We ran r2SCAN meta-GGA on SnGa3Ag2 (No. 63) and found that its states at Fermi level with spin-orbit coupling is 0.34 per eV per atom.